DFT results

Formula; Symmetry; Theory; Result
cesium lithium strontium bromide (Cs2LiSrBr5); No. 36; r2SCAN+rVV10; "main component V_zz of the EFG tensor at Li 0.103 ×10²¹ V/m²; EFG asymmetry (Li) 0.44; absolute value of the nuclear quadrupole coupling constant of lithium 0.099 MHz; highest NQR transition frequency for Li 0.051 MHz; main component V_zz of the EFG tensor at Sr 3.35 ×10²¹ V/m²; EFG asymmetry (Sr) 0.83"
FeCaGe2O6; No. 15; r2SCAN+U; "main component V_zz of the EFG tensor at Ge -11.5 ×10²¹ V/m²; EFG asymmetry (Ge) 0.56; absolute value of the nuclear quadrupole coupling constant of germanium 54.7 MHz; highest NQR transition frequency for Ge 8.89 MHz"
IrSrBN; No. 129; DFT-r2SCAN; "main component V_zz of the EFG tensor at N -1.52 ×10²¹ V/m²; EFG asymmetry (N) 0.00; absolute value of the nuclear quadrupole coupling constant of nitrogen 0.752 MHz; highest NQR transition frequency for N 0.564 MHz"
C3H6N6O; No. 14; r2SCAN+rVV10; "main component V_zz of the EFG tensor at O -22.7 ×10²¹ V/m²; EFG asymmetry (O) 0.36; absolute value of the nuclear quadrupole coupling constant of oxygen 14.1 MHz; highest NQR transition frequency for O 4.12 MHz"
AmK2Te3O12; No. 166; DFT-r2SCAN; "main component V_zz of the EFG tensor at K 0.21 ×10²¹ V/m²; EFG asymmetry (K) 0.00; absolute value of the nuclear quadrupole coupling constant of potassium 0.309 MHz; highest NQR transition frequency for K 0.154 MHz; main component V_zz of the EFG tensor at Te -19.0 ×10²¹ V/m²; EFG asymmetry (Te) 0.23"
cerium ruthenium silicide (CeRuSi3); No. 107; DFT-r2SCAN; "main component V_zz of the EFG tensor at Ru -3.93 ×10²¹ V/m²; EFG asymmetry (Ru) 0.08; absolute value of the nuclear quadrupole coupling constant of ruthenium 43.7 MHz; highest NQR transition frequency for Ru 13.1 MHz"
barium phosphide (Ba5P); No. 123; DFT-r2SCAN; "main component V_zz of the EFG tensor at P 1.78 ×10²¹ V/m²; EFG asymmetry (P) 0.00"
RaCa6O17P4; No. 166; DFT-r2SCAN; "main component V_zz of the EFG tensor at Ra 32.4 ×10²¹ V/m²; EFG asymmetry (Ra) 0.00; main component V_zz of the EFG tensor at Ca 2.52 ×10²¹ V/m²; EFG asymmetry (Ca) 0.80; absolute value of the nuclear quadrupole coupling constant of calcium 2.48 MHz; highest NQR transition frequency for Ca 0.495 MHz"
Al2Ir2Co2MnZr; No. 115; DFT-r2SCAN; "main component V_zz of the EFG tensor at Zr 0.76 ×10²¹ V/m²; EFG asymmetry (Zr) 0.00; absolute value of the nuclear quadrupole coupling constant of zirconium 3.22 MHz; highest NQR transition frequency for Zr 0.966 MHz; EFG asymmetry (Mn) 0.00"
Ag2NaHCl4; No. 42; DFT-r2SCAN; "main component V_zz of the EFG tensor at Na -0.55 ×10²¹ V/m²; EFG asymmetry (Na) 0.90; absolute value of the nuclear quadrupole coupling constant of sodium 1.38 MHz; highest NQR transition frequency for Na 0.779 MHz; main component V_zz of the EFG tensor at Ag 4.95 ×10²¹ V/m²; EFG asymmetry (Ag) 0.52"
lithium manganese hydride (LiMnH3); No. 59; DFT-r2SCAN; "main component V_zz of the EFG tensor at Li 0.08 ×10²¹ V/m²; EFG asymmetry (Li) 0.94; absolute value of the nuclear quadrupole coupling constant of lithium 0.081 MHz; highest NQR transition frequency for Li 0.046 MHz; main component V_zz of the EFG tensor at Mn 2.70 ×10²¹ V/m²; EFG asymmetry (Mn) 0.63"
C15H8Cl5NO; P-1; r2SCAN+rVV10; "main component V_zz of the EFG tensor at O 17.2 ×10²¹ V/m²; EFG asymmetry (O) 0.73; absolute value of the nuclear quadrupole coupling constant of oxygen 10.7 MHz; highest NQR transition frequency for O 2.95 MHz; main component V_zz of the EFG tensor at N -8.12 ×10²¹ V/m²; EFG asymmetry (N) 0.09"